Simulation summary

At the SOGGA11 level, orthorhombic zirconium iron hydride ZrFeH (Pmma, #51) (remark: another spin order may be lower) shows a magnetic moment of 0.95 μB/formula unit. At the PBE level, tetragonal lithium rhodium germanide LiRhGe (P4/nmm, #129) shows a total spin moment of 0.00 μB/formula unit. According to r²SCAN+rVV10, orthorhombic bismuth fluoride BiF5 (Pnma, #62) has a M_tot of 0.00 μB per formula unit. According to r²SCAN+rVV10, rhombohedral lanthanum bismuth selenide La2BiSe (R-3m, #166) has a magnetic moment per formula unit of 0.00 μB. According to r2SCAN, triclinic Ca3La2MgO12Ta2 (P1, #1) has a total spin moment per formula unit of 0.00 μB. At the r²SCAN+U level, trigonal B2Fe2K2O7 (P321, #150) shows a total magnetic moment per formula unit of 0.00 μB. At the r2SCAN level, B2 CoFe (Pm-3m) shows a net magnetic moment of 4.77 μB/formula unit. According to r²SCAN+rVV10, tetragonal intermetallic Y2Cd (I4/mmm, #139) has a total magnetic moment of 0.00 μB per formula unit. At the HSE06 level, tetragonal copper magnesium indium sulfide CuMg2InS4 (I-42m, #121) shows a total magnetic moment of 0.00 μB/formula unit. At the r2SCAN level, monoclinic FeGe2NiP6 (C2, #5) shows a magnetic moment per formula unit of 0.00 μB. According to r2SCAN, monoclinic AuGeO5Sc (Cm, #8) has a net magnetic moment of 0.00 μB/formula unit. At the r2SCAN level, MnP-type NiSi (Pnma) shows a total magnetic moment of 0.00 μB/formula unit.